Simulation summary

rhombohedral Sr$_4$RuO$_6$(11$\bar{2}$0) slab in R$\bar{3}$c, no. 167 by DFT (r2SCAN) -> VBM depth below vacuum 2.18 eV
rhombohedral ScAlCO(10$\bar{1}$1) slab in R$\bar{3}$m, no. 166, outermost layer a half layer of Sc, subsurface O, from the bulk band edges by hybrid DFT (HSE06) -> VBM depth below vacuum 3.07 eV
orthorhombic lithium metaborate(001) slab in Pbcm, no. 57 by DFT (r2SCAN) -> VBM depth below vacuum 6.96 eV
K3BS3 in P21/c, (10-1) surface, ending in K over KS, from the bulk band edges by hybrid DFT (HSE06) -> VBM depth below vacuum 3.84 eV
tetragonal Zn$_3$MnSe$_4$(110) slab in I$\bar{4}$2m, no. 121, outermost layer Zn$_2$Se$_2$, subsurface ZnMnSe$_2$, from the bulk band edges by DFT (r2SCAN) -> VBM depth below vacuum 5.87 eV
InAl3Sb4 in Pmn21, (010) surface by r2SCAN+rVV10 -> VBM depth below vacuum 4.97 eV
rhombohedral In$_2$(CN$_2$)$_3$(01$\bar{1}$2) slab in R$\bar{3}$c, no. 167 by DFT (r2SCAN) -> VBM depth below vacuum 6.64 eV
fergusonite gadolinium orthoniobate(010) slab, outermost layer 2 O, subsurface Gd, from the bulk band edges by DFT (r2SCAN) -> VBM depth below vacuum 7.56 eV
cubic Ti$_6$Ga$_2$O(100) slab in Fm$\bar{3}$m, no. 225, outermost layer Ti$_2$Ga$_2$, subsurface Ti$_4$O, from the bulk band edges by DFT (r2SCAN) -> VBM depth below vacuum 3.84 eV
orthorhombic Ag$_5$SiO$_4$(100) slab in Pnnm, no. 58, outermost layer 2 Ag, subsurface Ag$_2$O, from the bulk band edges by DFT (r2SCAN) -> VBM depth below vacuum 5.39 eV
monoclinic SrBiO$_3$(100) slab in P2$_1$/c, no. 14 by r2SCAN+rVV10 -> VBM depth below vacuum 3.99 eV
triclinic CaBiO(PO$_4$) in P$\bar{1}$, no. 2, (001) slab, outermost layer O, subsurface Bi, from the bulk band edges by DFT (r2SCAN) -> VBM depth below vacuum 5.95 eV
monoclinic C$_{12}$H$_{10}$N$_2$O$_4$SZn(001) slab in C2/c, no. 15, outermost layer O, subsurface O and ZnS, from the bulk band edges by r2SCAN+rVV10 -> VBM depth below vacuum 7.63 eV
monoclinic silver(II) fluorosulfate(100) slab in P2$_1$/c, no. 14, outermost layer O, subsurface SOF, from the bulk band edges by hybrid DFT (HSE06) -> VBM depth below vacuum 9.64 eV
BaTiV2O8 in P-3m1, (10-12) surface, ending in O over O, from the bulk band edges by DFT (r2SCAN) -> VBM depth below vacuum 7.66 eV
rhombohedral Ba$_3$Mn$_2$PtO$_9$(10$\bar{1}$1) slab in R$\bar{3}$m, no. 166, outermost layer a half layer of BaO, subsurface Ba, from the bulk band edges by r2SCAN+U -> VBM depth below vacuum 4.14 eV
tetragonal K$_3$O(NO$_2$) in I4cm, no. 108, (310) slab, outermost layer K, subsurface K$_2$O$_2$, from the bulk band edges by hybrid DFT (HSE06) -> VBM depth below vacuum 2.81 eV
Nd3UO6Cl3 in P63/m, (11-20) surface, ending in Cl over Cl, half a plane of Nd, 2 O and Nd, from the bulk band edges by DFT (r2SCAN) (remark: 4f levels left out) -> VBM depth below vacuum 6.12 eV
Ca2MgO3 in P-3m1, (10-11) surface, ending in half a plane of Ca over O and Mg, from the bulk band edges by hybrid DFT (HSE06) -> VBM depth below vacuum 4.39 eV
monoclinic HfGe$_2$O$_6$(100) slab in C2/c, no. 15, outermost layer O, subsurface Ge, O and O, from the bulk band edges by DFT (r2SCAN) -> VBM depth below vacuum 8.53 eV
Rb3Cu2Cl7 in Ccce, (001) surface, ending in 2 Cl over Rb3Cu2Cl3, from the bulk band edges by r2SCAN+rVV10 -> VBM depth below vacuum 6.52 eV
α-sodium monouranate(100) slab, 8.5 Å film by r2SCAN+D3(BJ) -> VBM depth below vacuum 6.00 eV
trigonal GaAl$_2$N$_2$P(11$\bar{2}$0) slab in P3m1, no. 156, 10.0 Å film by DFT (r2SCAN) -> VBM depth below vacuum 4.66 eV
triclinic SrBi$_6$O$_4$(PO$_4$)$_4$(001) slab in P$\bar{1}$, no. 2, outermost layer Bi, subsurface O, from the bulk band edges by DFT (r2SCAN) -> VBM depth below vacuum 6.06 eV
monoclinic SrW$_2$O$_6$(010) slab in C2/m, no. 12, 17.6 Å film by DFT (PBEsol) -> VBM depth below vacuum 5.97 eV
trigonal Ca$_3$Cu$_2$Zn$_2$As$_4$(01$\bar{1}$3) slab in P$\bar{3}$m1, no. 164, outermost layer Zn, subsurface As, from the bulk band edges by DFT (r2SCAN) -> VBM depth below vacuum 3.34 eV
orthorhombic UCdO$_4$(010) slab in Cmmm, no. 65, 10.6 Å film by DFT (PBEsol) -> VBM depth below vacuum 6.77 eV
tetragonal bismuth oxytelluride(112) slab in I4/mmm, no. 139 by DFT (r2SCAN) -> VBM depth below vacuum 4.70 eV
monoclinic SrLaZnNbO$_6$(100) slab in P2$_1$, no. 4 by DFT (r2SCAN) -> VBM depth below vacuum 6.38 eV
tetragonal ordered CdS$_{0.2}$Te$_{0.8}$(100) slab in I$\bar{4}$m2, no. 119, 4.5 Å film by hybrid DFT (HSE06) -> VBM depth below vacuum 5.82 eV
perovskite SrTaO2N in I4/mcm, (110) surface, ending in Sr2O2 over O, from the bulk band edges by DFT (r2SCAN) -> VBM depth below vacuum 2.10 eV
tetragonal Ca$_4$P$_2$Te(100) slab in I$\bar{4}$2d, no. 122, outermost layer a half layer of Te, subsurface 2 Ca, from the bulk band edges by hybrid DFT (HSE06) -> VBM depth below vacuum 4.42 eV